HSE predicts that nitrogen on the tellurium site in Bi3SbTe6 (R-3m) (6c position, (x, y, z) = (0, 0, 0.21)) has a (0/1−) CTL above the VBM of 0.00 eV.

r2SCAN+rVV10 gives BiInSn2S5 (Cmc2_1) a size of the In NMR quadrupolar coupling C_Q of 159 MHz and a max. NQR freq. (In) of 24.4 MHz.

r²SCAN gives Sc6Pt5Ga (P2/m) a bare plasma frequency ω_pl of 4.73 eV, a root-mean-square Fermi velocity of 5.27 ×10⁵ m/s, a product of electrical resistivity ρ and carrier mean free path λ of 12.4 ×10⁻¹⁶ Ω m², a ħω_p,min of 4.38 eV, a largest principal value of ω_p of 5.03 eV and a ρ_0λ along the best axis of 11.0 ×10⁻¹⁶ Ω m².

r2SCAN+U+rVV10 gives K2MoBr5Cl (C2) an average electron effective mass of 1.30 m0.

r2SCAN+rVV10 predicts that monoclinic Pd7Se2(001) grown on fcc Cu(100) has a work of separation (WoS) of 2.67 J/m², a closest atomic contact across the interface of 2.47 Å and a contact potential V_c of 0.421 eV.

r²SCAN predicts that FeRu6P4 (P-6m2) has an electronic density of states at the Fermi level N(E_F) of 0.36 per eV per atom.

r²SCAN gives Sc5Ti3N8 (R-3m) a ∂P_a/∂T at constant strain at room temperature of 5.4 MPa/K, a thermal pressure coefficient along the b axis at room temperature of 5.4 MPa/K and a compressive thermal stress along c per unit temperature rise in a fixed cell at room temperature of 5.3 MPa/K.

r²SCAN predicts that BiCu3S3 (P2_12_12_1) has a main component V_zz of the EFG tensor at Bi of -34.6 ×10²¹ V/m², a bismuth electric field gradient (EFG) asymmetry parameter of 0.03, a size of the Bi NMR quadrupolar coupling C_Q of 353 MHz and a max. NQR freq. (Bi) of 58.8 MHz.

GGA-PBEsol gives PbSnTe2 (R3m) (-1.2% uniaxial strain along [1-100]) a lowest optical phonon frequency at Γ (imaginary shown as negative) of 52.89 cm^-1.

r²SCAN gives amorphous Si23La8.8Al3.5O64.6 (remark: a learned potential made the glass) a static relative permittivity of 8.212.

r²SCAN gives Cs2RbMg3H9 (R-3m) (under uniaxial strain of -1% in the [11-20] direction) a strain energy of 0.241 meV/atom and a uniaxial stress (tension positive) of -0.481 GPa.

r²SCAN gives the (100) surface of Pr3Tb3Al2Br6 (Fmmm) (remark: on the PrTbAlBr side of (100), nearest to Al and Tb) a r2SCAN E_act for surface dissociation of H2 (gas-phase initial state) of 0.13 eV, a dissociation barrier of adsorbed H2 (r2SCAN) of 0.43 eV and a transition-state energy E_TS for dissociative adsorption of H2 (r²SCAN) of 0.13 eV.

r²SCAN gives BaBeAsH (P4/nmm) a stiffness coefficient c11 of 104 GPa, a stiffness coefficient c12 of 22.9 GPa, a stiffness coefficient c13 of 35.5 GPa, a stiffness coefficient c33 of 78.6 GPa, a stiffness coefficient c44 of 39.4 GPa and a stiffness coefficient c66 of 30.7 GPa.

r²SCAN gives Ba2Ni3CuSi2 (P3m1) a ΔE_f of -0.4 eV/atom.

r²SCAN gives a crystalline Ta3ZrN4 gate electrode on a-ZrO2, interfacial oxygen 2 nm⁻² (remark: a learned potential made the glass) a vacuum work function of the separated metal slab of 5.514 eV and an unrelaxed W_sep of 2.263 J/m².

r²SCAN gives CoNiRh2 (P4/mmm) a size of the Ni NMR quadrupolar coupling C_Q of 1.54 MHz, a max. NQR freq. (Ni) of 0.768 MHz, a main component V_zz of the EFG tensor at Rh of 0.88 ×10²¹ V/m² and a rhodium electric field gradient (EFG) asymmetry parameter of 0.79.